PET-OMat-S (machine-learned potential) run on CrNb2CN2 (space group No. 71) finished: unit-cell volume = 127.3 Å³, number of atoms in the cell = 12
PET-OMAD-S (machine-learned potential) run on In2Al2P3As (space group No. 115) finished: unit-cell volume = 187.2 Å³, number of formula units Z = 1
r²SCAN run on metaboric acid (HBO2) (space group No. 33) finished: cell volume V (Z = 4) = 109.9 Å³
SevenNet-l3i5 (machine-learned potential) run on intermetallic Hf2RuZn (space group No. 225) finished: cell volume (16 atoms) = 282.5 Å³
r²SCAN run on barium strontium beryllium oxide Ba2Sr2BeO5 (space group No. 12) finished: volume of the conventional unit cell (Z = 16) = 2614 Å³
r²SCAN run on RbAlS2 (space group P42/m) finished: volume of the conventional unit cell = 305.7 Å³, number of atoms in the cell = 8
HSE06 run on L12 Ni3Ge finished: cell volume V (4 atoms) = 43.96 Å³
r²SCAN run on manganese iron boride MnFeB3 (space group No. 63) finished: volume of the unit cell (20 atoms) = 157.6 Å³
PBEsol run on intermetallic PdNiAuSn (space group No. 119) finished: unit cell volume = 123.6 Å³, number of formula units Z = 2
rev-vdW-DF2 run on GaAs5Se6Te3 (space group No. 156) finished: unit-cell volume (15 atoms) = 365.8 Å³
r²SCAN run on Ti2V2GeSi (space group P4mm) finished: cell volume V (6 atoms) = 87.90 Å³, volume per atom = 14.65 Å³
AM05 run on intermetallic TiNbCu2 (space group No. 123) finished: unit cell volume = 56.45 Å³, number of formula units Z = 1
r2SCAN+rVV10 run on AgSbSCl2 (space group Cmcm) finished: unit cell volume (20 atoms) = 468.2 Å³
SevenNet-l3i5 (machine-learned potential) run on gold gallium telluride AuGaTe2 (space group No. 141) finished: volume of the conventional unit cell = 400.5 Å³, number of formula units Z = 4
N12 run on calcium ruthenium germanide CaRu2Ge2 (space group No. 139) finished: conventional cell volume = 175.7 Å³, number of atoms in the cell = 10
rSCAN run on intermetallic MgScAg2 (space group No. 225) finished: unit cell volume (Z = 4) = 302.0 Å³
r²SCAN run on zirconium cadmium oxide Zr6Cd2O (space group No. 225) finished: unit cell volume = 721.1 Å³, number of formula units Z = 4
r²SCAN run on ordered PtSb1.25As0.75 (space group No. 146) finished: conventional cell volume (hexagonal axes) = 760.0 Å³, number of atoms in the cell = 36
r²SCAN run on BaSrMgWO6 (space group No. 216) finished: unit-cell volume (Z = 4) = 514.4 Å³
r²SCAN run on intermetallic Ni11Ir (space group No. 129) finished: unit cell volume = 263.0 Å³, number of atoms in the cell = 24
r²SCAN run on Rb2Ti(BO3)2 (space group No. 166) finished: cell volume V (hexagonal axes, Z = 3) = 425.0 Å³
rev-vdW-DF2 run on scandium hafnium carbide Sc2HfC2 (space group No. 71) finished: conventional cell volume (10 atoms) = 150.7 Å³
r2SCAN+D3(BJ) run on AlSb (space group F-43m) finished: volume of the conventional unit cell (Z = 4) = 231.6 Å³
r2SCAN+rVV10 run on rubidium yttrium mercury sulfide RbYHgS3 (space group No. 11) finished: unit cell volume = 342.2 Å³, number of atoms in the cell = 12
r²SCAN run on zinc scandium aluminum oxide ZnSc2Al2O7 (space group No. 6) finished: volume of the conventional unit cell = 254.9 Å³, number of formula units Z = 2
MACE-MPA-0 (machine-learned potential) run on intermetallic TaIr3 (space group No. 139) finished: unit-cell volume (Z = 4) = 242.2 Å³, volume per atom = 15.14 Å³
r²SCAN run on copper indium gallium sulfide Cu2InGaS4 (space group No. 82) finished: cell volume = 318.0 Å³, number of formula units Z = 2
r2SCAN+rVV10 run on CO2 (space group Cmce) finished: cell volume V = 157.0 Å³, number of formula units Z = 4
r²SCAN run on SrVHTeO6 (space group No. 14) finished: conventional cell volume (Z = 4) = 567.6 Å³
HSEsol run on ordered TiNi2In0.5Ga0.5 (space group No. 123) (remark: doubtful: it relaxed to a cell whose proportions differ from the given one's by over 8%) finished: unit cell volume (8 atoms) = 103.6 Å³
BLYP run on intermetallic Au2AgZn (space group No. 123) finished: unit cell volume = 72.82 Å³, number of atoms in the cell = 4
rev-vdW-DF2 run on Ga2SbBr (space group No. 187) finished: volume of the unit cell = 242.7 Å³, number of formula units Z = 2